FeTl2Cl3F (space group Immm) | HSE | calculated smallest direct band-gap energy E_g,dir 2.75 eV | calculated band gap with SOC 2.49 eV
MnK2P2S7 (space group P-1) | r²SCAN+rVV10 | calculated smallest direct band-gap energy E_g,dir 0.65 eV
NbTiLa2O3N3 (space group P21) | HSE | calculated smallest direct band-gap energy E_g,dir 2.27 eV | calculated band gap with SOC 2.22 eV | ρ_calc 6.65 g cm⁻³ | ΔE vs. competing phases 17 meV per atom
C12H16K2N12O16Zn (space group C2/m) | r²SCAN+rVV10 | calculated smallest direct band-gap energy E_g,dir 5.02 eV